[DFT-PBEsol] SnSi3O8 (space group C2): volume of the unit cell = 375.1 Å³, number of atoms in the cell = 24, volume per atom = 15.63 Å³
[PET-OMAD-S (machine-learned potential)] Ag₂AuSbTe₄ (space group #121): volume of the unit cell (16 atoms) = 511.4 Å³
[DFT-PBEsol] Pd₂AuTl (space group #225): volume of the unit cell = 268.6 Å³, number of formula units Z = 4
[MACE-MPA-0 (machine-learned potential)] WCr₂PtN (space group #123): volume of the unit cell = 61.40 Å³, number of formula units Z = 1